DFT results

Compound	Symmetry	Case	Method	Remark	Result
tetragonal Ba₂ZnN₂ (barium zinc nitride)	I4/mmm, No. 139	N_Zn center, in the growth regime where the defect forms most readily	r2SCAN with HSE06 band edges	further charges may be stable	formation energy with Fermi level at valence band top (charge +1) 0.63 eV
CdZn4S5	P3m1	Pm on Cd's site, site 1a at 0 0 0, in the growth that favours it most	r2SCAN with HSE06 band edges	-	formation energy with Fermi level at valence band top (charge +1) -0.34 eV; formation energy with Fermi level at valence band top (charge 0) 2.18 eV